First-principles data

compound; space group; case; functional; formation energy E_f [eV]
HgZnSSe; #6; neutral Se(S) (next to 1 Hg and 3 Zn), 32-atom supercell, elemental reference states; PET-OMAD-S (machine-learned potential); 0.11
FrGaP; #71; neutral Vac(Fr), 30-atom supercell, elemental reference states; r2SCAN; 1.67